Computed values

Sr₃PbF₈ [I4/mmm] | r2SCAN meta-GGA | mean Bader basin volume (Sr) 16.5 Å³ | mean Bader basin volume (Pb) 20.7 Å³ | mean Bader basin volume (F) 15.6 Å³
CeMo6S8 [R-3] | r2SCAN meta-GGA | mean Bader charge (Ce) 1.94 e | mean Bader charge (Mo) 0.99 e | mean Bader charge (S) -0.98 e